We ran HSE on CaWSe4 in P2/c and found that its unit cell volume is 305.6 Å³ and its number of formula units Z is 2.

We ran r2SCAN+rVV10 on SrSn2O3 in Pcca and found that its unit cell volume (24 atoms) is 540.2 Å³.

When alpha′-CoFe is calculated with PET-OMat-S (machine-learned potential), the unit cell volume (2 atoms) is 22.95 Å³.

When tetragonal Al3CuIr in I4mm is calculated with mBEEF, the unit cell volume (Z = 2) is 137.4 Å³.

When Mg2Zr2Hg in I4/mmm is calculated with OFR2, the unit cell volume is 213.2 Å³ and the number of atoms in the cell is 10.

When tetragonal ordered Al0.5Ga0.5P in P-4m2 is calculated with PET-OMAD-S (machine-learned potential), the unit cell volume is 81.16 Å³ and the number of atoms in the cell is 4.

We ran PET-MAD-S 1.6 (machine-learned potential) on orthorhombic GeMgN2 and found that its unit cell volume is 188.2 Å³ and its number of atoms in the cell is 16.

We ran GGA-PBEsol on rock-salt InN in Fm-3m and found that its unit cell volume (8 atoms) is 99.53 Å³.

When tetragonal AsCsMn in P4/nmm is calculated with r2SCAN+rVV10, the unit cell volume (6 atoms) is 169.1 Å³.

When La2NH3 in P42/mcm is calculated with HSEsol, the unit cell volume (12 atoms) is 193.2 Å³.

When trigonal Bi5Pt3Sn in P31m is calculated with r²SCAN, the unit cell volume (Z = 1) is 235.1 Å³ and the volume per atom is 26.12 Å³.

We ran MACE-MPA-0 (machine-learned potential) on monoclinic Ca4GeSnTe6 in C2/m and found that its unit cell volume is 770.4 Å³ and its number of formula units Z is 2.

We ran r²SCAN on hexagonal Sb3Sn3Ti10 in P-62m and found that its unit cell volume is 302.6 Å³ and its number of formula units Z is 1.

When tetragonal AuBiO2 in P4mm is calculated with GGA-PBE, the unit cell volume (4 atoms) is 66.04 Å³ and the volume per atom is 16.51 Å³.

We ran HSE12s on wolframite-type O4ScTa and found that its unit cell volume is 138.0 Å³ and its number of formula units Z is 2.

We ran r2SCAN+rVV10 on AgNiRhCl6 in P-31m and found that its unit cell volume (Z = 2) is 384.0 Å³.

When monoclinic Cd3MgS3Se2Zn in Cm is calculated with GGA-PBEsol, the unit cell volume is 487.2 Å³, the number of formula units Z is 2 and the volume per atom is 24.36 Å³.

When Sr2InSbO6 in P4/mmm is calculated with DFT-LDA, the unit cell volume (10 atoms) is 131.5 Å³.

We ran GGA-PBEsol on orthorhombic O4Sr3Zn in Amm2 (remark: doubtful: two programs disagree under PBEsol) and found that its unit cell volume is 305.9 Å³ and its number of formula units Z is 2.

When cubic AmCaFeNaO6 in F-43m is calculated with r2SCAN+U, the unit cell volume is 512.0 Å³ and the number of formula units Z is 4.

We ran PET-OMAD-S (machine-learned potential) on cubic ordered CaSe0.25S0.75 in Pm-3m and found that its unit cell volume (8 atoms) is 184.5 Å³.

We ran HSE on Cd2SeTe in P3m1 and found that its unit cell volume is 128.4 Å³ and its number of atoms in the cell is 4.

When Hg3S2Te in Cm is calculated with PET-OMat-S (machine-learned potential), the unit cell volume is 360.7 Å³, the number of formula units Z is 2 and the volume per atom is 30.06 Å³.

We ran r²SCAN on HfZr7Pt2Cu2 in Cm and found that its unit cell volume is 471.2 Å³ and its number of atoms in the cell is 24.

When tetragonal O2SeTm2 in I4/mmm is calculated with r²SCAN, the unit cell volume is 167.1 Å³ and the number of atoms in the cell is 10.

We ran r2SCAN+U+rVV10 on monoclinic AsCu2O7V in Cc and found that its unit cell volume is 557.9 Å³ and its number of atoms in the cell is 44.

We ran r2SCAN+rVV10 on trigonal C2KN4Sr2 in P3m1 and found that its unit cell volume is 200.2 Å³ and its number of atoms in the cell is 9.

We ran r²SCAN on B2P2O7F2 in P-3 and found that its unit cell volume (Z = 1) is 143.3 Å³.

We ran HSEsol on monoclinic Cd8Mg7P32Si16Sn in P2 and found that its unit cell volume is 1324 Å³ and its number of atoms in the cell is 64.

When cubic PtRhScZn in F-43m is calculated with PET-MAD-S 1.6 (machine-learned potential), the unit cell volume (16 atoms) is 242.9 Å³ and the volume per atom is 15.18 Å³.

We ran RPBE on hexagonal Ag3As2Ca3P in P-62m and found that its unit cell volume (9 atoms) is 201.0 Å³.

We ran PET-OMat-S (machine-learned potential) on cubic CoZrF6 in Fm-3m and found that its unit cell volume is 539.5 Å³ and its number of atoms in the cell is 32.